VCoSi (F-43m) / PET-OMat-S (machine-learned potential) / min. optical phonon freq. at Γ (imag. as negative): 296.1 cm^-1
tetragonal perovskite BTO, under biaxial strain of -2.4% in the (001) plane / rigid-ion Morse (force field) (remark: doubtful: it relaxed to a cell whose proportions differ from the given one's by over 8%) / strain energy: 10.44 meV/atom / average in-plane stress (tensile positive): -5.639 GPa